V2Ni9Cu (No. 123)
functional: derived from the RPA on the volume (on r2SCAN's orbitals)
density (RPA): 8.54 g/cm³